Calculated properties

At the PET-OMAD-S (machine-learned potential) level, TaV2N3 (P31m) shows a lowest zone-centre optic mode frequency (negative when imaginary) of 69.37 cm⁻¹.
According to DFT (PBEsol), NiTi martensite (under uniaxial strain of +1% in the [100] direction) has a lowest zone-centre optic mode frequency (negative when imaginary) of 153.8 cm⁻¹.
At the DFT (r2SCAN) level, geikielite (MgTiO3) (R-3) (uniaxial [1-100] strain of -3.6%, laterally clamped) shows a lowest zone-centre optic mode frequency (negative when imaginary) of 233.7 cm⁻¹, a one-third of the trace of the high-frequency dielectric tensor of 4.378 and an isotropically averaged refractive index n(λ → ∞) of 2.092. As measured, unstrained MgTiO3 (geikielite (hexagonal), R-3) has a refractive index of 2.19 (mean index).
According to DFT (r2SCAN), BeCdGe2As4 (I-4) (-1% uniaxial strain along [001]) has a lowest zone-centre optic mode frequency (negative when imaginary) of 70.48 cm⁻¹.
At the r2SCAN+D3(BJ) level, WSSe (P-6m2) shows a lowest zone-centre optic mode frequency (negative when imaginary) of 24.25 cm⁻¹.
At the DFT (PBEsol) level, Si2S3O (C2) (ε_biax = +3% in the (010) plane, all other strains zero) shows a lowest zone-centre optic mode frequency (negative when imaginary) of 92.75 cm⁻¹.
According to DFT (PBEsol), Ag2CdGeTe4 (I-4) has a lowest zone-centre optic mode frequency (negative when imaginary) of 26.22 cm⁻¹, an average κL at 300 K of 1.570 W/(m·K), a κL (⊥ c, 300 K) of 1.585 W/(m·K), a lattice contribution to the c-axis thermal conductivity at 300 K of 1.540 W/(m·K) and a directionally averaged lattice thermal conductivity at 300 K without isotope scattering of 1.580 W/(m·K).
At the DFT (PBEsol) level, Zn3SeTe2 (P6_3mc) shows a lowest zone-centre optic mode frequency (negative when imaginary) of 26.50 cm⁻¹.
According to DFT (PBEsol), TaNb4Mo (Cmmm) (under uniaxial strain of +2% in the [100] direction) has a lowest zone-centre optic mode frequency (negative when imaginary) of 112.5 cm⁻¹.
At the DFT (r2SCAN) level, Cd3ZnTe4 (Amm2) (under uniaxial strain of -3% in the [100] direction) shows a lowest zone-centre optic mode frequency (negative when imaginary) of 27.18 cm⁻¹.
According to DFT (r2SCAN), D03 Fe3Ga (Fm-3m) has a lowest zone-centre optic mode frequency (negative when imaginary) of 182.1 cm⁻¹.
According to PET-OMat-S (machine-learned potential), LuCuSi (P6_3mc) (biaxially strained by +2% in the (0001) plane) has a lowest zone-centre optic mode frequency (negative when imaginary) of 96.92 cm⁻¹.
According to DFT (PBEsol), CrB2 (P63/mmc) has a lowest zone-centre optic mode frequency (negative when imaginary) of 158.3 cm⁻¹.
According to PET-MAD-S 1.6 (machine-learned potential), Zn2Mg2SeTe3 (R3m) has a lowest zone-centre optic mode frequency (negative when imaginary) of 31.99 cm⁻¹.
At the HISS level, HfRuIrSi2 (I-4m2) shows a lowest zone-centre optic mode frequency (negative when imaginary) of 72.93 cm⁻¹.
According to DFT (LDA), AgRhPdZn (F-43m) has a lowest zone-centre optic mode frequency (negative when imaginary) of 152.4 cm⁻¹.
At the LDA+SOC level, Ti2Cd (I4/mmm) shows a lowest zone-centre optic mode frequency (negative when imaginary) of 113.3 cm⁻¹.
According to r2SCAN+D3(BJ)-ATM, BaAl2O4 (P6322) (+3.6% shear strain between [1-100] and [0001]) has a lowest zone-centre optic mode frequency (negative when imaginary) of 50.62 cm⁻¹, a one-third of the trace of the high-frequency dielectric tensor of 2.859 and an isotropically averaged refractive index n(λ → ∞) of 1.691. Measurements on unstrained BaAl2O4 (P63) find a refractive index of 1.683 (at 589 nm).
According to SevenNet-0 (machine-learned potential), VPd2Au (P4/mmm) has a lowest zone-centre optic mode frequency (negative when imaginary) of 73.55 cm⁻¹.
According to hybrid DFT (HSE06), chalcopyrite AgInS2 (+3% [100]/[001] shear strain) has a lowest zone-centre optic mode frequency (negative when imaginary) of 39.03 cm⁻¹.
At the PET-MAD-S 1.6 (machine-learned potential) level, Au2Ag2Al (I4/mmm) shows a lowest zone-centre optic mode frequency (negative when imaginary) of 54.20 cm⁻¹.
At the PET-OMAD-S (machine-learned potential) level, Ta2AlC MAX phase (ε_biax = +2.4% in the (10-10) plane, all other strains zero) shows a lowest zone-centre optic mode frequency (negative when imaginary) of 53.17 cm⁻¹.
At the r2SCAN+D3(BJ) level, As2Se3 (P-3m1) shows a lowest zone-centre optic mode frequency (negative when imaginary) of 43.79 cm⁻¹.
According to PBE0, Cu2MgSiO4 (C2/m) has a lowest zone-centre optic mode frequency (negative when imaginary) of 114.0 cm⁻¹.